compound & space group & method & field gradient Vzz (Zn) [×10²¹ V/m²] & field gradient's asymmetry (Zn) & quadrupole coupling size (Zn) [MHz] & highest NQR line (Zn) [MHz] & field gradient Vzz (Ni) [×10²¹ V/m²] & field gradient's asymmetry (Ni) \\
\hline
C$_8$H$_6$N$_6$NiZn & #15 & r2SCAN+rVV10 & -4.57 & 0.27 & 13.5 & 3.99 & -7.77 & 0.06 \\